First-principles data

Experimentally, LaAl2 (Fd-3m) has a heat capacity of 73.71 J/(mol K) (298 K) and a standard entropy of 98.76 J/(mol K) (298 K). At the DFT-PBEsol level, cubic Laves phase lanthanum dialuminide (LaAl2) shows a frequency of the lowest Γ-point optical mode (negative values denote imaginary frequencies) of 106.9 1/cm, an isotropically averaged linear thermal expansion coefficient (TEC) at 300 K of 11.43 ×10⁻⁶ K⁻¹, a Gruneisen gamma at 300 K of 1.363, a constant-pressure heat capacity (Cp) at 300 K of 72.15 J/(mol K) and a third-law entropy at 298.15 K of 96.99 J/(mol K).
As measured, Zr (P63/mmc) has a linear thermal expansion coefficient of 5.9 10⁻⁶/K (273 to 373 K), a Grüneisen parameter of 0.9 (high-temperature harmonic limit, corrected to fixed volume, thermal expansion and bulk modulus), a heat capacity of 25.4 J/(mol K) (hexagonal, 293 K) and a standard entropy of 38.41 J/(mol K). At the PET-OMAD-S (machine-learned potential) level, α-zirconium (Zr) shows a frequency of the lowest Γ-point optical mode (negative values denote imaginary frequencies) of 66.16 1/cm, an isotropically averaged linear thermal expansion coefficient (TEC) at 300 K of 6.704 ×10⁻⁶ K⁻¹, a Gruneisen gamma at 300 K of 0.981, a constant-pressure heat capacity (Cp) at 300 K of 24.28 J/(mol K) and a third-law entropy at 298.15 K of 39.32 J/(mol K).